PBEsol, quasi-harmonic to first order predicts that filled skutterudite CaOs4Sb12 [Im-3] has a PBEsol mean coefficient of linear thermal expansion (CLTE) between 300 and 1000 K of 10.5 ×10⁻⁶ K⁻¹, a direction-averaged linear CTE at 300 K from PBEsol of 10.1 ×10⁻⁶ K⁻¹, an average Grüneisen parameter at 300 K (PBEsol) of 1.90 and an α_V B_T (300 K, PBEsol) of 3.24 MPa/K.